Computed values

According to r²SCAN + spin-orbit coupling, CdIn2GeN4 (I-42m) (remark: The undoped crystal's own electrons and holes change the coefficient by 10 μV/K or more up to 10¹⁹ per cm³ at 600 K and up to 10²⁰ at 900 K, and the second set's often at heavier doping and lower temperature too. Those values, of which some even have their sign reversed, hang on the gap, and on giving electrons and holes the same relaxation time. r2SCAN usually makes a gap too narrow. HSE06 gives these bands a gap of 1.16 eV) has an intrinsic a-axis thermopower at 300 K of -622 μV/K, an intrinsic a-axis thermopower at 600 K of -275 μV/K, an intrinsic a-axis thermopower at 900 K of -176 μV/K, an intrinsic c-axis thermopower at 300 K of -587 μV/K, an intrinsic c-axis thermopower at 600 K of -292 μV/K and an intrinsic c-axis thermopower at 900 K of -190 μV/K.
According to HSE06 + spin-orbit coupling, SrWN3 (P1) has an intrinsic thermopower at 900 K of -467 μV/K.
According to r²SCAN + spin-orbit coupling, LaPS (Pnma) (remark: The undoped crystal's own electrons and holes change the coefficient by 10 μV/K or more up to 10¹⁹ per cm³ at 600 K and up to 10²⁰ at 900 K, and the second set's often at heavier doping and lower temperature too. Those values, of which some even have their sign reversed, hang on the gap, and on giving electrons and holes the same relaxation time. r2SCAN usually makes a gap too narrow. HSE06 gives these bands a gap of 0.73 eV) has an intrinsic thermopower at 300 K of -611 μV/K, an intrinsic thermopower at 600 K of -328 μV/K and an intrinsic thermopower at 900 K of -246 μV/K.
At the r²SCAN + spin-orbit coupling level, ordered Hg0.5Zn0.5Se (I-42d) (remark: The undoped crystal's own electrons and holes change the coefficient by 10 μV/K or more up to 10¹⁸ per cm³ at 600 K and up to 10¹⁹ at 900 K, and the second set's often at heavier doping and lower temperature too. Those values, of which some even have their sign reversed, hang on the gap, and on giving electrons and holes the same relaxation time. r2SCAN usually makes a gap too narrow. HSE06 gives these bands a gap of 0.92 eV) shows an intrinsic a-axis thermopower at 300 K of -563 μV/K, an intrinsic a-axis thermopower at 600 K of -273 μV/K, an intrinsic a-axis thermopower at 900 K of -181 μV/K, an intrinsic c-axis thermopower at 300 K of -548 μV/K, an intrinsic c-axis thermopower at 600 K of -266 μV/K and an intrinsic c-axis thermopower at 900 K of -173 μV/K.
According to r²SCAN + spin-orbit coupling, Hf2Pd2AlBi (I-42d) (remark: The undoped crystal's own electrons and holes change the coefficient by 10 μV/K or more up to 10¹⁹ per cm³ at 600 K and up to 10²⁰ at 900 K, and the second set's often at heavier doping and lower temperature too. Those values, of which some even have their sign reversed, hang on the gap, and on giving electrons and holes the same relaxation time. HSE06 gives these bands a gap of 0.56 eV) has an intrinsic thermopower at 300 K of -174 μV/K, an intrinsic thermopower at 600 K of -103 μV/K and an intrinsic thermopower at 900 K of -94 μV/K.
At the r²SCAN + spin-orbit coupling level, YCuMgSe3 (P21/m) (remark: The undoped crystal's own electrons and holes change the coefficient by 10 μV/K or more up to 10¹⁸ per cm³ at 900 K, and the second set's often at heavier doping and lower temperature too. Those values hang on the gap, and on giving electrons and holes the same relaxation time. r2SCAN usually makes a gap too narrow) shows a Seebeck coefficient along the most conductive principal axis at 600 K without doping of 104 μV/K, a Seebeck coefficient along the most conductive principal axis at 900 K without doping of 40 μV/K, a zero-doping Seebeck coefficient at 600 K in the second most conductive principal direction of -816 μV/K, a zero-doping Seebeck coefficient at 900 K in the second most conductive principal direction of -594 μV/K, a thermoelectric power of the undoped crystal along its least conducting principal axis at 600 K of -882 μV/K and a thermoelectric power of the undoped crystal along its least conducting principal axis at 900 K of -575 μV/K.
At the HSE06 + spin-orbit coupling level, Ga4GeSb2Te (I-42m) shows an intrinsic a-axis thermopower at 600 K of -303 μV/K, an intrinsic a-axis thermopower at 900 K of -227 μV/K, an intrinsic c-axis thermopower at 600 K of -251 μV/K and an intrinsic c-axis thermopower at 900 K of -170 μV/K.
At the r²SCAN + spin-orbit coupling level, Cu2HgSiTe3Se (Cm) (remark: The undoped crystal's own electrons and holes change the coefficient by 10 μV/K or more up to 10¹⁸ per cm³ at 300 K, up to 10¹⁹ at 600 K and up to 10²⁰ at 900 K, and the second set's often at heavier doping and lower temperature too. Those values, of which some even have their sign reversed, hang on the gap, and on giving electrons and holes the same relaxation time. r2SCAN usually makes a gap too narrow. HSE06 gives these bands a gap of 0.59 eV) shows a Seebeck coefficient along the most conductive principal axis at 300 K without doping of 33 μV/K, a Seebeck coefficient along the most conductive principal axis at 600 K without doping of -39 μV/K, a Seebeck coefficient along the most conductive principal axis at 900 K without doping of -68 μV/K, a zero-doping Seebeck coefficient at 300 K in the second most conductive principal direction of -135 μV/K, a zero-doping Seebeck coefficient at 600 K in the second most conductive principal direction of -102 μV/K and a zero-doping Seebeck coefficient at 900 K in the second most conductive principal direction of -92 μV/K.